Within SevenNet-l3i5 (machine-learned potential), PbGeP2 in I-42d (on the lattice of CdGeP2) (remark: without LO-TO splitting) is found to have a highest zone-center phonon of 400 cm⁻¹. Within DFT-r2SCAN, Ga2ZnRh3 in P4/mmm is found to have a mean interband ε2 from 800 to 2500 nm of 17. Within r²SCAN+rVV10, a cubic vanadium nitride (100)/titanium dioxide (110) [P42/mnm] junction is found to have a shortest distance across of 2.01 Å and an interface dipole of -1.48 eV. Hole-type charge carriers in SrScO5As in C2/c was studied in r²SCAN + spin-orbit coupling, where its Seebeck coefficient at 300 K (doping 1e+18 per cm³) equals 718 μV/K, its Seebeck coefficient at 300 K (doping 1e+19 per cm³) equals 520 μV/K, its Seebeck coefficient at 300 K (doping 1e+20 per cm³) equals 321 μV/K and its Seebeck coefficient at 300 K (doping 1e+21 per cm³) equals 113 μV/K. AgRb2AsS4 in P-1 was studied in r²SCAN+rVV10 shifted to the HSE06 gap, where its computed onset above band gap equals 0.16 eV, its onset of direct absorption at 10 per μm equals 3.23 eV, its direct absorption at 589 nm equals 0.00 per μm and its efficiency of an ideal solar cell 0.5 μm thick by direct absorption equals 6.3 %. HfP2S6 in R3 was studied in r²SCAN+rVV10, where its elastic constant (C15) equals 2.5 GPa. Within DFT-PBEsol, a (010) slab of HNiOCl in R3m (4.9 Å film) is found to have a surface electron affinity of 5.8 eV. Within DFT-r2SCAN, a (110) slab of CdLiCsP2O7 in Pmc21 (outermost layer 2 Cs, subsurface O, from the bulk band edges) is found to have a surface ionization energy of 6.1 eV. The Li-vacancy pair (Li_Zn–Vac_Zn) in ZnGaInO4 in P2/m (an ordered alloy) was studied in DFT-HSE06, where its binding energy (positive if they attract) (Fermi level at the conduction band's bottom) equals -0.77 eV. Within DFT-r2SCAN, the (100) surface of Mg3Ir2Cu in Cmmm (6.4 Å film) is found to have a density of states within about 0.2 eV of the Fermi level of 0.493 states/eV per atom. Within r²SCAN with HSE06 band edges, an Al substitutional on Hf (Al_Hf) in ordered Hf0.875Zr0.125O2 in P1 (site 1a at 0.53 0.03 0.56) is found to have a zero phonon line (electron capture at charge 0) of 4.88 eV, a relaxation energy (electron capture at charge 0) of 1.25 eV, a mean phonon energy (electron capture at charge 0) of 54 meV, a lower bound on the Huang Rhys factor (electron capture at charge 0) of 23.1 and an emission peak if radiative (electron capture at charge 0) of 3.63 eV. ZrCrTe4 in P2/m was studied in r²SCAN+rVV10, where its mean Bader basin volume (Cr) equals 12.2 Å³, its mean Bader basin volume (Zr) equals 14.8 Å³ and its mean Bader basin volume (Te) equals 36.1 Å³.